Computed values

| Formula | Symmetry | Method | Remark | Result |
|---|---|---|---|---|
| LaTh2C2 | P-3m1 | r2SCAN+rVV10 | - | total spin moment per formula unit 0.76 μB |
| orthorhombic LaYO3 | Pnma | hybrid DFT (HSE06) | - | magnetic moment 0.00 μB/formula unit |
| MgVO3 | Cmcm | SCAN+rVV10 | other calculations of this phase find no net moment | total spin moment 1.0 μB/formula unit |
| SrGa2Se4 | Ama2 | r2SCAN+D3 | - | net moment 0.00 μB/formula unit |